We ran r²SCAN on CsNaGeF6 (#57) and found that its mean Bader atomic volume of cesium is 34.8 Å^3, its mean Bader atomic volume of sodium is 8.2 Å^3, its mean Bader atomic volume of germanium is 5.4 Å^3 and its mean Bader atomic volume of fluorine is 15.8 Å^3.
When pyrochlore Lu2Ru2O7(110) surface (top layer half a layer of O, then half a layer of LuRu, half a layer of O and LuRuO3) is calculated with r²SCAN, the work function φ is 4.5 eV.
When HgSnBi2 (#166) is calculated with r2SCAN+rVV10, the real part ε1 of the complex permittivity for 633 nm light is -34 and the Im(ε) at 633 nm is 15.
When a neutral gold vacancy (site 1 of 7) in Pd3Au13 (#38) (Pd-rich limit, 32-atom supercell) is calculated with r²SCAN, the E_f is 0.6 eV.
We ran SCAN on Co2ZnGe2 (P-3m1) and found that its heat of formation is -0.1 eV per atom.
When F on O's site in amorphous La2Si2O7 (mean over sites) is calculated with HSE (remark: this method failed its lab check; a learned potential made the glass; the carrier often lies away from the defect), the trap level Et − Ev (+1/0) is 5.03 eV, the trap depth Ec − Et (+1/0) is 0.80 eV, the trap level Et − Ev (0/-1) is 4.51 eV, the trap depth Ec − Et (0/-1) is 1.33 eV, the trap level Et − Ev (+1/-1) is 4.77 eV and the trap depth Ec − Et (+1/-1) is 1.06 eV.
We ran GGA-PBEsol on LiTaIrAl (#216) (P = 8 GPa) (remark: without LO-TO splitting) and found that its maximum zone-center phonon frequency (no LO-TO splitting) is 479 cm-1.
When Fe2V3P6O24Te (#1) is calculated with r2SCAN+U, the heat of formation is -2.3 eV per atom.
We ran r2SCAN+rVV10 on C17H9F4N (#2) and found that its energy above the convex hull is 307 meV per atom, its atomization energy per atom is 5.42 eV per atom and its density is 1.67 g/cm^3.
When HgCdSe2 (Cm) is calculated with r2SCAN+rVV10, the atomic volume is 29 Å³ per atom.
When RaLa2FeS5 (#140) is calculated with r2SCAN shifted to the HSE06 gap, the photon energy hν at the 10 per micron onset of direct absorption is 1.58 eV and the theoretical maximum power conversion efficiency of a 0.5 μm thick solar cell from direct absorption is 27.3 %.
We ran r²SCAN on CsCl-type ScIr(110) surface (9.0 Å thick film) and found that its average nearest-neighbor distance ⟨dNN⟩ is 2.727 Å, its geometric slab thickness excluding atomic radii is 6.937 Å and its minimum distance between any two atoms is 2.669 Å.